Simulation summary

At the r²SCAN level, the cubic double perovskite Pb₂MgWO₆ (110) surface (outermost layer 2 O, subsurface Pb₂MgWO₂) shows a mean in-plane tensile surface stress of 0.4 N/m.
According to r²SCAN, the (010) surface of WP2 (Cmc21) (ending in P over W) has a mean in-plane tensile surface stress of 1.9 N/m.